Computed values

## Lu2SSe2 [C2]
PBEsol+D3(BJ) results
remark: doubtful: it includes the strain energy of another functional's geometry
configurational energy (Immm ordering taken as zero): 2.994 meV/atom